First-principles data

TiGe2(111)/SnSe(111) [Cmcm] stack by r²SCAN+rVV10 (remark: this method failed a lab check: work of separation) => ideal work of separation (W_sep) 0.74 J/m^2
I-42d CuAlSe2(110) on Fd-3m Ge(110) by r²SCAN+rVV10 => ideal work of adhesion 1.52 J/m^2, closest atomic contact across the interface 2.31 Å, interface dipole barrier -0.02 eV
PtTe2(0001)/monoclinic HfO2(10-1) stack by r²SCAN+rVV10 (remark: this method failed a lab check: work of separation) => ideal work of separation (W_sep) 0.49 J/m^2
TaIr3(100)/Gd3NbO7(010) stack by r²SCAN+rVV10 (remark: this method failed a lab check: work of separation) => ideal work of separation (W_sep) 1.65 J/m^2
Fm-3m TiN(100) on Cmcm Y3Ge4(001) by r²SCAN+rVV10 => ideal work of separation (W_sep) 1.20 J/m^2, minimum distance across the interface d_min 2.43 Å, contact potential -0.13 eV
NaBr(100)/Sb2Te2Se(0001) stack by r²SCAN+rVV10 => ideal work of separation (W_sep) 0.196 J/m^2, minimum distance across the interface d_min 3.61 Å, potential step due to the interface dipole 0.00394 eV
Bi2MoO6(120)/Ca3V2O8(201) stack by r²SCAN+rVV10 => ideal work of separation (W_sep) 0.873 J/m^2, minimum distance across the interface d_min 2.22 Å, potential step due to the interface dipole 0.521 eV